Calculated properties

Crystal	Symmetry	System	Functional	Remark	net magnetic moment μ [μB per atom]
calcium ferrite (CaFe₂O₄)	-	-	r2SCAN+U	-	0.0
Sn₃InAs	Pmn2₁	-	r2SCAN+rVV10	-	0.0
HfAs2	Pnma	-	r2SCAN	-	0.0
V₄SbSe₈	F-43m	-	r2SCAN	-	0.6
KNdO2	R-3m	-	r2SCAN	4f moments left out	0.0
GaGeSe	P63mc	-	r2SCAN+rVV10	-	0.0
CsK2TiBr6	P1	-	r2SCAN+U+rVV10	-	0.1
Rh₃Cr	Pm-3m	-	rVV10+SOC	-	0.3
USc₂MnO₈	Cmmm	-	r2SCAN+U	-	0.0
Si₂P₃H	Cmc2₁	-	r2SCAN	-	0.0
CuSiSO₂	Pmc2₁	external pressure of 4 GPa	PBEsol	doubtful	0.1
SnMoV₂	P4/mmm	-	r2SCAN	-	0.2